Simulation summary

[HSE06 with r2SCAN's spin-orbit shift] bilayer with Mo0.25W0.75S2 on top of ZrSe2: computed band gap of ZrSe2 = 1.08 eV, computed band gap of Mo0.25W0.75S2 = 2.05 eV
[r²SCAN] Tl5Fe8Te10 (I4/m): modulus of rigidity = 14 GPa, modulus of elasticity = 36 GPa
[r²SCAN] Ti6NbRh5 (123) (Immm): work function Φ = 4.32 eV
[r²SCAN] Ba3ZnO4 (R-3c), (10-11) surface, ending in half a plane of BaZnO over Ba: computed E_g,surf = 2.38 eV
[r2SCAN + SOC] Pb4Zr3TiO12 (Pm), electrons: thermoelectric power (TEP) at 300 K with doping of 1e+18 per cubic centimetre = -421 μV/K, thermoelectric power (TEP) at 300 K with doping of 1e+19 per cubic centimetre = -236 μV/K, thermoelectric power (TEP) at 300 K with doping of 1e+20 per cubic centimetre = -138 μV/K, thermoelectric power (TEP) at 300 K with doping of 1e+21 per cubic centimetre = -79 μV/K
[r2SCAN+U shifted to the HSE06 gap] LiCoCrO4 (C2/c): long-wavelength limit of the optical refractive index n_∞ = 2.50, clamped-ion dielectric permittivity ε(∞) = 6.25, refractive index at 589 nm = 3.20, Δn (long-wavelength limit) = 0.221, optical birefringence at 589 nm = 0.529, threshold energy for direct absorption of 1 per micrometer = 2.05 eV
[r2SCAN+U] MnNb(PO4)2 (P2_1/m): absolute value of the nuclear quadrupole coupling constant of niobium = 98.2 MHz, Nb NQR frequency ν_NQR (highest line) = 16.3 MHz
[r2SCAN+rVV10 with HSE06 band edges] K2Au2SnS4 (P-1), N on the S site, Wyckoff position 2i (0.28, 0.41, 0.78), at the chemical potential limit that most favours the defect: E_form (E_F at midgap) = 3.50 eV
[r2SCAN+rVV10] InAsSe3S (P1): C45 = -0.2 GPa, C46 = 0.0 GPa, C56 = 1.9 GPa
[optPBE-vdW] Hg2Ge2SeS (Pmm2), 1 + 1 superlattice (remark: doubtful: it relaxed to a cell whose proportions differ from the given one's by over 8%): ΔH_f = -0.18 eV per atom
[r2SCAN+rVV10 with HSE06 band edges] 1L-SnS2/NbN(100) interface (remark: the sheet didn't stay whole; this method failed a lab check: a barrier's change between two contacts, against spectra): Schottky barrier to the conduction band = 0.230 eV, Schottky barrier to the valence band = 2.23 eV
[r²SCAN] Ba2NiSn6 (P-3m1): absolute value of the nuclear quadrupole coupling constant of nickel = 9.09 MHz, Ni NQR frequency ν_NQR (highest line) = 4.54 MHz, principal component of the electric field gradient at the tin site = -8.86 ×10²¹ V/m², Sn-site field-gradient asymmetry parameter = 0.22
[r²SCAN] CaIn2F8 (C2/m): volumetric mass density = 4.39 g/cm^3, E_compound − E_competing phases = 33 meV/atom, E_coh per atom = 4.43 eV per atom
[r2SCAN with HSE06 band edges] Zn3(AsO4)2 (P21/c), Co on Zn's site, site 2a at 0 0 0 (remark: further charges may be stable): zero-phonon line for electron capture in charge state +1 = 2.73 eV, reorganization energy for electron capture by the q = +1 defect = 0.83 eV, average phonon energy for electron capture in charge state +1 = 73 meV, lower limit of the Huang-Rhys parameter for electron capture at q = +1 = 11.4, emission maximum assuming radiative electron capture by a center of charge +1 = 1.90 eV
[r2SCAN+rVV10] BaPd(010)/bcc W(100), lattice match 2: work of separation W_sep = 2.09 J m⁻², shortest interatomic distance across the interface = 2.70 Å, contact potential difference (CPD) = -2.29 eV
[HSE06] Tl2TiBr2F4 (I4/mmm): computed minimum direct band gap = 3.35 eV, computed E_g (with SOC) = 3.25 eV, computed direct gap E_g,dir with spin-orbit coupling included = 3.33 eV
[r²SCAN] Ti2Ni2Sn (P4_2/mnm) (remark: metallic, and in good metals electrons carry most of the heat): ratio of bulk modulus to shear modulus = 1.98, longitudinal wave velocity = 5.93 km s⁻¹, transverse sound velocity = 3.26 km s⁻¹, mean sound speed = 3.63 km s⁻¹, Debye characteristic temperature = 441 K, minimum lattice thermal conductivity = 1.2 W/(m K)
[r²SCAN] Zr5Fe2 (C2/c): ΔH_f = 0.05 eV per atom
[r²SCAN] V4Ru5Zn (P4/mmm): intraband plasma frequency = 3.76 eV, √⟨v_F²⟩ = 3.15 ×10⁵ m/s, ρ_0λ product = 12.7 ×10⁻¹⁶ Ω m², ω_p,min = 1.72 eV, largest principal value of ω_p = 4.44 eV, resistivity × MFP along the best axis = 9.07 ×10⁻¹⁶ Ω m²
[PBEsol] ilmenite-type CuVO3 (R-3): bulk modulus B = 175 GPa
[PBEsol] BaAu2SnO2Se2 (C2): direction-averaged hole mass m_h (harmonic mean) = 0.698 m0, arithmetic mean of the Voigt and Reuss shear moduli = 5.46 GPa, Hill-averaged Young's modulus = 14.52 GPa, ν (Hill average) = 0.330, isotropic aggregate V_P = 1.761 km s⁻¹
[r2SCAN shifted to the HSE06 gap] Ag2MgNpS4 (P2/m): n(589 nm) at 41° from the a axis = 3.02, refractive index at 589 nm for light polarized along b = 3.14, n at 589 nm along the indicatrix axis 22° from the crystallographic c axis = 3.37
[r2SCAN shifted to the HSE06 gap] SrLu2S4 (Pnma): computed absorption edge offset above E_g = 0.89 eV, threshold energy for direct absorption of 10 per micrometer = 4.19 eV, α_dir(589 nm) = 0.00 per μm, maximum theoretical PV efficiency for a 0.5-micrometer-thick absorber (direct absorption only) = 1.4 %
[r2SCAN+U] Cu(BF4)F (P4/n): ΔH_f = -2.56 eV per atom